ZrAl₂N₃ (R3m)
functional: r²SCAN
unit cell volume (hexagonal axes, Z = 6): 402.1 Å³

alpha-Mg₃Sb₂
functional: PET-OMat-S+D3(BJ) (machine-learned potential)
cell volume V: 126.3 Å³
number of atoms in the cell: 5

InCuTeS (R3m)
functional: r2SCAN+rVV10
volume of the conventional unit cell (hexagonal axes, Z = 3): 306.5 Å³
volume per atom: 25.54 Å³

AgCuSe3 (C2/c)
functional: r²SCAN
unit cell volume (Z = 8): 905.6 Å³

HfPuBa₂O₆ (R-3)
functional: r2SCAN+U
volume of the conventional unit cell (hexagonal axes): 472.8 Å³
number of formula units Z: 3

Cu₂NaKC₄ (P4/mmm)
functional: r²SCAN
volume of the conventional unit cell: 322.0 Å³
number of atoms in the cell: 16

As₄Te₃S₃ (P-1)
functional: r2SCAN+rVV10
unit cell volume: 541.6 Å³
number of atoms in the cell: 20

PdLa₄O₈ (Cmmm)
functional: r2SCAN+rVV10
unit-cell volume (Z = 2): 368.1 Å³
volume per atom: 14.16 Å³

PdIrMn₂ (P4/mmm)
functional: GGA-PBE
remark: not the ground state
conventional cell volume (4 atoms): 58.61 Å³
volume per atom: 14.65 Å³

Sn₄Y₅ (Pnma)
functional: r²SCAN
unit cell volume: 1023 Å³
number of atoms in the cell: 36
volume per atom: 28.42 Å³

Sn₄RhMn (I422)
functional: r²SCAN
unit cell volume: 242.2 Å³
number of atoms in the cell: 12

AlMnMo (I4mm)
functional: LAK
unit cell volume (Z = 2): 82.80 Å³